1. TaON (C2/m), C on N's site, site 4i at 0.26 0 0.15: HSE06 hybrid DFT (remark: further charges may be stable) transition level above valence band (+3/-1) 1.51 eV, transition level below conduction band (+3/-1) 1.87 eV
2. YAgTeSe (P2/m, monoclinic): DFT (PBEsol) (remark: doubtful: the gap is so narrow that the bands may be inverted) hole mass (harmonic mean over directions) 0.156 m_e
3. B5H9 (I4mm, tetragonal): r2SCAN+rVV10 shifted to the HSE06 gap refractive index at long wavelengths 1.65, electronic permittivity 2.71, refractive index at 589 nm 1.67, birefringence at long wavelengths 0.051, birefringence at 589 nm 0.055, Abbe number 46
4. cubic Li2Te(110) with a rhombohedral Ba3As2O8(01-12) overlayer: r2SCAN+rVV10 with HSE06 band edges valence offset (film less substrate) -2.53 eV, conduction offset (film less substrate) 0.816 eV
5. Nb8Fe (3-1-21) surface (R-3, rhombohedral): r2SCAN+rVV10 surface energy 2.77 J/m²
6. Zr3NbO (Pm-3m), (111) surface: r2SCAN meta-GGA surface energy 1.94 J/m²
7. Au4In3Sn3Sb2 (R3m, rhombohedral), +1% biaxial strain in the (0001) plane, other dimensions held: HSE06 hybrid DFT density of states within about 0.4 eV of the Fermi level 0.384 states/eV per atom
8. YCo2Ga2 (P4/nmm), (100) surface, 6.0 Å film: HSE06 hybrid DFT density of states within about 0.2 eV of the Fermi level 0.466 states/eV per atom
9. RbKS (F-43m, cubic): HSE06 hybrid DFT calculated least direct gap 3.46 eV, calculated band gap with spin-orbit coupling 3.12 eV
10. Co2C (Pnnm), (010) surface, ending in Co over C: r2SCAN meta-GGA outer atoms move out from slab middle (Co) -0.20 Å
11. WMoSe2S2 (P3m1, trigonal): r2SCAN+rVV10 distance to the next valence band 0.10 eV
12. Sb2Se2Te (R-3m, rhombohedral), +4.5% shear strain between [11-20] and [0001]: DFT-LDA lowest optical phonon at the zone centre (negative if imaginary) 54.26 cm⁻¹